Simulation summary

PET-OMAD-S (machine-learned potential) gives NbRe₂ [#164] a frequency of the lowest Γ-point optical mode (negative values denote imaginary frequencies) of 119.7 1/cm. r2SCAN+D3(BJ) predicts that cubic aluminum arsenide (+1.6% uniaxial strain parallel to [001]) has a frequency of the lowest Γ-point optical mode (negative values denote imaginary frequencies) of 360.4 1/cm. PET-OMAD-S (machine-learned potential) gives HgCdSe₂ [#160] a frequency of the lowest Γ-point optical mode (negative values denote imaginary frequencies) of 25.47 1/cm. PET-OMat-S (machine-learned potential) predicts that rock-salt LaS [Fm-3m] (-2.4% biaxial strain in the (001) plane, other dimensions held) has a frequency of the lowest Γ-point optical mode (negative values denote imaginary frequencies) of 251.2 1/cm. PET-OMAD-S (machine-learned potential) gives NaNCS [R3m] a frequency of the lowest Γ-point optical mode (negative values denote imaginary frequencies) of 69.83 1/cm. PBEsol predicts that lithium iodide [#63] has a frequency of the lowest Γ-point optical mode (negative values denote imaginary frequencies) of 43.43 1/cm. PBEsol predicts that cubic strontium fluoride [#225] has a frequency of the lowest Γ-point optical mode (negative values denote imaginary frequencies) of 215.2 1/cm, a directionally averaged lattice thermal conductivity κ_L at 300 K of 7.925 W/m·K and a mean phonon thermal conductivity κ_ph at 300 K, excluding phonon-isotope scattering of 7.935 W/m·K. In experiments on SrF2 (Fm-3m), the thermal conductivity is 8 W/(m K) (undoped). MACE-MPA-0 (machine-learned potential) predicts that TaCo₂Al [#123] (remark: doubtful: it relaxed to a cell whose proportions differ from the given one's by over 8%) has a frequency of the lowest Γ-point optical mode (negative values denote imaginary frequencies) of 105.1 1/cm. PBEsol predicts that zinc-blende cadmium telluride [#216] (-3% uniaxial strain parallel to [111]) has a frequency of the lowest Γ-point optical mode (negative values denote imaginary frequencies) of 144.3 1/cm, a directionally averaged lattice thermal conductivity κ_L at 300 K of 5.835 W/m·K, a lattice thermal conductivity κ_⊥ (normal to c) at 300 K of 5.855 W/m·K and a mean phonon thermal conductivity κ_ph at 300 K, excluding phonon-isotope scattering of 5.977 W/m·K. In experiments on unstrained CdTe (F-43m), the thermal conductivity is 0.06 W/(cm K) (298 K, approximate value). In experiments on unstrained CdTe (cubic, F-43m), the thermal conductivity is 6.3 W/(m K) (300 K). PET-OMat-S (machine-learned potential) gives Ti [P6/mmm] a frequency of the lowest Γ-point optical mode (negative values denote imaginary frequencies) of 102.0 1/cm. PET-OMAD-S (machine-learned potential) gives HfSiC2 [P3m1] a frequency of the lowest Γ-point optical mode (negative values denote imaginary frequencies) of 144.2 1/cm. PBEsol gives RuRh [#164] a frequency of the lowest Γ-point optical mode (negative values denote imaginary frequencies) of 116.5 1/cm, a phonon-induced electrical resistivity parallel to the basal plane at 300 K of 7.822 uOhm cm, a phonon contribution to the c-axis resistivity at 300 K of 11.60 uOhm cm, an e-ph coupling constant of 0.445 and an electron mean free path at 300 K of 6.731 nm.